compound; symmetry; method; result
K2LaPu3O12; C2/m; r2SCAN+U; "mean Bader charge (K) 0.90 e; mean Bader charge (La) 2.23 e; mean Bader charge (Pu) 2.72 e; mean Bader charge (O) -1.02 e"
Sc4CCl5; No. 12; r2SCAN; "mean Bader charge (Sc) 1.63 e; mean Bader charge (C) -2.47 e; mean Bader charge (Cl) -0.81 e"
Th2CoNi; No. 11; r2SCAN; "mean Bader charge (Th) 1.25 e; mean Bader charge (Co) -1.27 e; mean Bader charge (Ni) -1.22 e"
Ni2Ge; Pnma; r2SCAN; "mean Bader charge (Ni) -0.07 e; mean Bader charge (Ge) 0.14 e"
BaCe2NiS5; No. 140; r2SCAN; "mean Bader charge (Ba) 1.53 e; mean Bader charge (Ce) 1.87 e; mean Bader charge (Ni) 0.72 e; mean Bader charge (S) -1.20 e"
BaZn6Al2; No. 123; r2SCAN; "mean Bader charge (Ba) 1.13 e; mean Bader charge (Zn) -0.33 e; mean Bader charge (Al) 0.41 e"
BaMg2Si2; No. 129; r2SCAN; "mean Bader charge (Ba) 1.20 e; mean Bader charge (Mg) 1.50 e; mean Bader charge (Si) -2.10 e"
BaSr2Cr2O8; No. 5; r2SCAN+U; "mean Bader charge (Ba) 1.63 e; mean Bader charge (Sr) 1.66 e; mean Bader charge (Cr) 2.07 e; mean Bader charge (O) -1.14 e"
FrV2SbO8; No. 147; r2SCAN; "mean Bader charge (Fr) 0.94 e; mean Bader charge (V) 2.29 e; mean Bader charge (Sb) 3.20 e; mean Bader charge (O) -1.09 e"
MgPt6Sb; Fm-3m; r2SCAN; "mean Bader charge (Mg) 1.66 e; mean Bader charge (Pt) -0.47 e; mean Bader charge (Sb) 1.18 e"
MnCuZn4; No. 123; r2SCAN; "mean Bader charge (Mn) 0.44 e; mean Bader charge (Cu) -0.17 e; mean Bader charge (Zn) -0.07 e"
La3Al2I2; No. 12; r2SCAN+rVV10; "mean Bader charge (La) 1.24 e; mean Bader charge (Al) -1.08 e; mean Bader charge (I) -0.78 e"
V5Se4S4; No. 12; r2SCAN; "mean Bader charge (V) 1.45 e; mean Bader charge (Se) -0.80 e; mean Bader charge (S) -1.02 e"
Ca2Ta2O7; Cmc21; r2SCAN; "mean Bader charge (Ca) 1.64 e; mean Bader charge (Ta) 3.01 e; mean Bader charge (O) -1.33 e"
Ca2MgCu3As4; No. 115; r2SCAN; "mean Bader charge (Ca) 1.45 e; mean Bader charge (Mg) 1.61 e; mean Bader charge (Cu) 0.00 e; mean Bader charge (As) -1.13 e"
Na3CeF8; No. 221; r2SCAN; "mean Bader charge (Na) 0.91 e; mean Bader charge (Ce) 2.66 e; mean Bader charge (F) -0.67 e"
NiHfAsO6; P42nm; r2SCAN+U; "mean Bader charge (Ni) 1.50 e; mean Bader charge (Hf) 2.74 e; mean Bader charge (As) 2.91 e; mean Bader charge (O) -1.19 e"
Y2PdSb2; P63mc; r2SCAN+rVV10; "mean Bader charge (Y) 1.73 e; mean Bader charge (Pd) -0.94 e; mean Bader charge (Sb) -1.26 e"
Rb2LuSi4O10F; No. 11; r2SCAN; "mean Bader charge (Rb) 0.89 e; mean Bader charge (Lu) 2.32 e; mean Bader charge (Si) 3.34 e; mean Bader charge (O) -1.66 e; mean Bader charge (F) -0.82 e"
BaAl2Si3O4N4; No. 36; r2SCAN; "mean Bader charge (Ba) 1.67 e; mean Bader charge (Al) 2.55 e; mean Bader charge (Si) 3.23 e; mean Bader charge (O) -1.70 e; mean Bader charge (N) -2.41 e"
V4MnRu3; No. 123; r2SCAN; "mean Bader charge (V) 0.99 e; mean Bader charge (Mn) -0.50 e; mean Bader charge (Ru) -1.15 e"
Ca4La2Sb3O2; No. 139; r2SCAN+rVV10; "mean Bader charge (Ca) 1.42 e; mean Bader charge (La) 1.60 e; mean Bader charge (Sb) -1.97 e; mean Bader charge (O) -1.49 e"
TbNiZn; P-62m; r2SCAN; "mean Bader charge (Tb) 1.41 e; mean Bader charge (Ni) -1.05 e; mean Bader charge (Zn) -0.35 e"
MgCd2OsO6; P21/c; r2SCAN; "mean Bader charge (Mg) 1.77 e; mean Bader charge (Cd) 1.35 e; mean Bader charge (Os) 2.56 e; mean Bader charge (O) -1.17 e"
KTi5S8; No. 12; r2SCAN; "mean Bader charge (K) 0.85 e; mean Bader charge (Ti) 1.70 e; mean Bader charge (S) -1.17 e"
CeCuTeS; No. 14; r2SCAN; "mean Bader charge (Ce) 1.78 e; mean Bader charge (Cu) 0.25 e; mean Bader charge (Te) -0.83 e; mean Bader charge (S) -1.21 e"
WCrMnGa; No. 216; r2SCAN; "mean Bader charge (W) -0.19 e; mean Bader charge (Cr) 0.37 e; mean Bader charge (Mn) -0.06 e; mean Bader charge (Ga) -0.12 e"
Te2Se; P63/mmc; r2SCAN+rVV10; "mean Bader charge (Te) 0.24 e; mean Bader charge (Se) -0.49 e"
Sc8C3P2; No. 12; r2SCAN; "mean Bader charge (Sc) 1.47 e; mean Bader charge (C) -2.45 e; mean Bader charge (P) -2.23 e"
Sc2Pd4GeSi; Amm2; r2SCAN; "mean Bader charge (Sc) 1.65 e; mean Bader charge (Pd) -0.87 e; mean Bader charge (Ge) -0.09 e; mean Bader charge (Si) 0.26 e"
Mg4Pd2Sn5; No. 10; r2SCAN; "mean Bader charge (Mg) 1.57 e; mean Bader charge (Pd) -1.66 e; mean Bader charge (Sn) -0.59 e"
C12H6Cl4; C2/c; r2SCAN+rVV10; "mean Bader charge (C) 0.04 e; mean Bader charge (H) 0.09 e; mean Bader charge (Cl) -0.25 e"